DFT results

Nb2Se3Te (P-6m2); LDA; unit cell volume: 263.4 Å³; number of atoms in the cell: 12
monoclinic GeSiO4 (C2/c); rigid-ion Morse (force field); unit cell volume (24 atoms): 369.7 Å³; volume per atom: 15.40 Å³
LiI (Fm-3m); TPSS; volume of the unit cell (Z = 4): 208.0 Å³
SrGaCmO4 (I4mm); r2SCAN; unit cell volume: 180.6 Å³; number of atoms in the cell: 14; volume per atom: 12.90 Å³
tetragonal Fe2LuSi3 (I4/mmm); PBE; cell volume: 358.3 Å³; number of atoms in the cell: 24; volume per atom: 14.93 Å³
monoclinic Tc3K2S6 (C2/c); r2SCAN+rVV10; volume of the unit cell (Z = 8): 1872 Å³
rhombohedral WTa4 (R-3m); EAM (force field); volume of the unit cell (hexagonal axes, 15 atoms): 262.7 Å³
hexagonal NbZr3C2N2 (P-6m2); PBEsol; unit cell volume: 94.34 Å³; number of atoms in the cell: 8; volume per atom: 11.79 Å³
cubic Be4Ba4Si19 (I-43m); r2SCAN; unit-cell volume (Z = 2): 1048 Å³
Ba2Sr6Ni (Fm-3m); PBEsol; unit-cell volume (36 atoms): 1732 Å³; volume per atom: 48.10 Å³
α-HgI2; LDA; volume of the unit cell (Z = 2): 229.6 Å³
L12 InPt3 (Pm-3m); r2SCAN; conventional cell volume: 64.68 Å³; number of atoms in the cell: 4
Cd3Te2Se (Cmc21); PET-MAD-S 1.6 (machine-learned potential); conventional cell volume: 792.5 Å³; number of atoms in the cell: 24
tetragonal Ta3ZrSi4C8 (I-4m2); PBEsol; unit cell volume (32 atoms): 399.0 Å³; volume per atom: 12.47 Å³
triclinic C13H14BrNO3S (P-1); r2SCAN+rVV10; unit cell volume: 651.4 Å³; number of atoms in the cell: 66
B5P2AsBi2 (C2); optPBE-vdW; volume of the unit cell (Z = 2): 309.5 Å³
monoclinic MnSr2OF5 (C2/m); r2SCAN+U; unit cell volume (Z = 4): 459.7 Å³; volume per atom: 12.77 Å³
monoclinic MgCaSrS3 (C2/c); PBEsol+D3(BJ); unit cell volume: 517.2 Å³; number of atoms in the cell: 24
high-temperature Ru2Ge3; r2SCAN; conventional cell volume (20 atoms): 307.4 Å³; volume per atom: 15.37 Å³
cubic SnZrSrPbO6 (F-43m); r2SCAN+rVV10; unit cell volume: 550.5 Å³; number of formula units Z: 4; volume per atom: 13.76 Å³
tetragonal NaK2OBr (P4/mmm); r2SCAN; unit-cell volume (5 atoms): 125.2 Å³
hexagonal AlN (P63/mmc); PBE; unit-cell volume: 34.45 Å³; number of formula units Z: 2
A-type La2O3; PBEsol; cell volume V: 80.04 Å³; number of atoms in the cell: 5
YSi (P21/m); optPBE-vdW; unit cell volume: 87.48 Å³; number of atoms in the cell: 4; volume per atom: 21.87 Å³